- amorphous Si33.33O66.67, sulfur dopant on a silicon site (S_Si), mean across sites: HSE06 (remark: this method missed its lab check; a learned potential made the glass; HSE06 spreads holes too much in silica; often inside a band) vertical level above valence band (charge +1 to +2) -0.95 eV, vertical level below conduction band (charge +1 to +2) 8.43 eV